When TaBS4 [I41/amd, #141] is calculated with r2SCAN meta-GGA, the net moment is 0.00 μB/formula unit.
We ran DFT (PBE) on Tl3Sb2Br9 [P321, #150] and found that its net moment is 0.00 μB/formula unit.
We ran rVV10 on CuNi2Ru2Fe [C2, #5] (remark: not the ground state) and found that its net moment is 1.51 μB/formula unit.
When LaRhP [I41md] is calculated with r2SCAN meta-GGA, the net moment is 0.00 μB/formula unit.
We ran r2SCAN meta-GGA on Ni3Ge2Si [Pmmn, #59] and found that its net moment is 0.00 μB/formula unit.
When LiLa8Ag7O16 [P-1] is calculated with r2SCANh, the net moment is 0.00 μB/formula unit.
When Al2Ni10Y5 [Cm, #8] is calculated with r2SCAN meta-GGA, the net moment is 0.00 μB/formula unit.
We ran r2SCAN meta-GGA on Pb3Au3La2Ca [Imm2, #44] and found that its net moment is 0.00 μB/formula unit.
We ran mBEEF on hexagonal VCsCl3 (remark: not the ground state) and found that its net moment is 3.0 μB/formula unit.
When V2Ti2O7 [P-1, #2] is calculated with r2SCAN+U, the net moment is 0.00 μB/formula unit.
We ran r2SCAN+D3(BJ) on VSTe [P-6m2, #187] (remark: another spin order may be lower) and found that its net moment is 1.15 μB/formula unit.
We ran OFR2 on MnCrVSi [F-43m, #216] (remark: doubtful) and found that its net moment is 2.00 μB/formula unit.
When AlInLi2Te4 [I-4, #82] is calculated with r2SCAN+rVV10, the net moment is 0.00 μB/formula unit.
We ran r2SCAN meta-GGA on AlAg2LiF6 [Fm-3m, #225] and found that its net moment is 0.00 μB/formula unit.
We ran r2SCAN meta-GGA on Sn11CdSr4O16 [P1, #1] and found that its net moment is 0.00 μB/formula unit.
We ran r2SCAN meta-GGA on ScYLi2O4 [P21/m, #11] and found that its net moment is 0.00 μB/formula unit.